AlSiO3 (space group P-31m)
functional: QSGW
theoretical smallest direct gap: 9.529 eV

SnSi5C6 (space group P3m1), -1.6% biaxial strain in the (0001) plane
functional: hybrid DFT (HSE06)
theoretical smallest direct gap: 3.290 eV

Bi2MgSe4 (space group R-3m)
functional: r2SCAN+rVV10
bulk over shear modulus: 1.70
longitudinal sound speed: 3.15 km/s
transverse sound speed: 1.81 km/s
mean sound speed: 2.01 km/s
Debye temperature: 200 K
minimum lattice thermal conductivity: 0.42 W/(m K)

Ni3InSn5 (space group P6/mmm)
functional: DFT (r2SCAN)
permittivity at 633 nm (ε1): -17
permittivity at 633 nm (ε2): 23

P63/mmc BN(0001) on Pnma BaSi2O5(100)
functional: r2SCAN+rVV10 with HSE06 band edges
valence offset (film less substrate): -0.365 eV
conduction offset (film less substrate): -1.53 eV

ordered Be2PdSe2.5S0.5 (space group P-4m2)
functional: DFT (r2SCAN)
shear modulus: 31 GPa
Young's modulus: 84 GPa

CaAgGa (space group Pnma)
functional: DFT (r2SCAN)
reflectance (450 nm): 65 %
reflectance (550 nm): 64 %
reflectance (633 nm): 58 %
reflectance (650 nm): 58 %

ilmenite-type zinc metagermanate (space group R-3), +2.25% shear strain between [0001] and [1-100]
functional: hybrid DFT (HSE06)
mean distance to the nearest neighbour: 1.893 Å
shortest distance from O to its first shell of neighbours: 1.865 Å
longest distance from O to its first shell of neighbours: 2.013 Å

β-ditantalum nitride(0001) slab, terminated by 3 Ta, with 2 N beneath
functional: DFT (r2SCAN)
work function: 4.87 eV

ordered CuIn0.5Al0.5SeS (space group C2)
functional: r2SCAN + SOC
valence spin splitting: 1 meV
valence spin splitting coefficient α: 0.06 eV Å
conduction spin splitting: 1 meV
conduction spin splitting coefficient α: 0.12 eV Å

CsAg5F8 (space group C2/m)
functional: DFT (r2SCAN)
states at the Fermi level: 0.22 per eV per atom

CuScSeS (space group C2/m)
functional: DFT (r2SCAN)
distance to the next valence band: 0.04 eV